Computed values

[DFT (PBE)] TiBaLi2Se4 [Fddd, #70]: net moment = 0.00 μB per formula unit
[r2SCAN+rVV10] Sn2Cs2Se5 [I-42m, #121]: net moment = 0.00 μB per formula unit
[DFT (PBE)] Ag2Mg4Gd3 [P-6, #174]: net moment = 22.97 μB per formula unit
[rVV10] FeRh4ZnCd2 [P4/mmm] (remark: not the ground state): net moment = 4.47 μB per formula unit